{"formula": "Li3Mn7Cu3P7", "sg": "Cm", "xc": "r2SCAN meta-GGA", "cell volume (40 atoms) [Å³]": 652.4}
{"formula": "LaCrCl2F4", "sg": "I4/mmm, tetragonal", "xc": "r²SCAN+rVV10", "cell volume (16 atoms) [Å³]": 363.9}
{"formula": "ZrNbFe2P2", "sg": "Pmn21, orthorhombic", "xc": "HISS", "cell volume (Z = 2) [Å³]": 153.3}
{"formula": "Sc2HfLi", "sg": "P4/mmm, tetragonal", "xc": "GGA-PBEsol", "cell volume (4 atoms) [Å³]": 88.67}
{"formula": "HfSi2N4", "sg": "R3m, rhombohedral", "xc": "GGA-PBEsol", "cell volume (hexagonal axes, Z = 6) [Å³]": 422.6}
{"formula": "SiOS", "sg": "P212121, orthorhombic", "xc": "r²SCAN+D4", "cell volume (Z = 4) [Å³]": 209.2}
{"formula": "Fe4Ni", "sg": "C2/m", "xc": "EAM (force field)", "cell volume [Å³]": 113.5, "number of atoms in the cell": 10}
{"formula": "Sc3RuCoAl2Ga2", "sg": "Pm, monoclinic", "xc": "MACE-MPA-0 (machine-learned potential)", "cell volume [Å³]": 149.2, "number of formula units Z": 1}
{"formula": "HfZrMoPt", "sg": "P4mm, tetragonal", "xc": "HSE06 hybrid DFT", "cell volume [Å³]": 72.87, "number of atoms in the cell": 4}
{"formula": "K2NiF4-type Ca2GeO4", "sg": "I4/mmm", "xc": "HSE06 hybrid DFT", "cell volume [Å³]": 163.4, "number of atoms in the cell": 14}
{"formula": "ordered BiSbS1.5Te1.5", "sg": "Pm, monoclinic", "xc": "PET-OMAD-S+D3(BJ) (machine-learned potential)", "cell volume (10 atoms) [Å³]": 271.2, "volume per atom [Å³]": 27.12}
{"formula": "Pb3SnZnTe5", "sg": "R3m", "xc": "MACE-MPA-0 (machine-learned potential)", "cell volume (hexagonal axes) [Å³]": 999.5, "number of formula units Z": 3}
{"formula": "IrBr3", "sg": "C2/m, monoclinic", "xc": "rVV10", "cell volume (16 atoms) [Å³]": 431.3, "volume per atom [Å³]": 26.95}
{"formula": "AlSbO3", "sg": "R-3", "xc": "r²SCAN+D4", "cell volume (hexagonal axes, Z = 6) [Å³]": 419.1}
{"formula": "YbZn26OS26", "sg": "P1, triclinic", "xc": "r2SCAN meta-GGA", "cell volume (54 atoms) [Å³]": 1054}
{"formula": "LiCu2", "sg": "P-62m, hexagonal", "xc": "r2SCAN meta-GGA", "cell volume [Å³]": 71.04, "number of formula units Z": 2}
{"formula": "CoSbSe", "sg": "P213, cubic", "xc": "r²SCAN+rVV10", "cell volume (Z = 4) [Å³]": 214.0}
{"formula": "Fe3Pd8", "sg": "C2/m, monoclinic", "xc": "EAM (force field)", "cell volume (22 atoms) [Å³]": 306.6, "volume per atom [Å³]": 13.94}
{"formula": "Cu3Au-type MnNi3", "xc": "MS2", "cell volume [Å³]": 43.69, "number of atoms in the cell": 4}
{"formula": "Pb6S3SeTe2", "sg": "C2/m, monoclinic", "xc": "HSE06 hybrid DFT", "cell volume [Å³]": 709.1, "number of formula units Z": 2}
{"formula": "MgCd2MnTe4", "sg": "I-4, tetragonal", "xc": "r2SCAN meta-GGA", "cell volume [Å³]": 543.5, "number of atoms in the cell": 16}
{"formula": "B4AlPSb4", "sg": "R3m, rhombohedral", "xc": "GGA-PBEsol", "cell volume (hexagonal axes, Z = 3) [Å³]": 547.4}
{"formula": "Fe3Co2Ni", "sg": "P-3m1, trigonal", "xc": "EAM (force field)", "cell volume (Z = 1) [Å³]": 68.53, "volume per atom [Å³]": 11.42}
{"formula": "CsGaSe2", "sg": "C2/c, monoclinic", "xc": "PET-MAD-S 1.6 (machine-learned potential)", "cell volume (Z = 4) [Å³]": 555.3}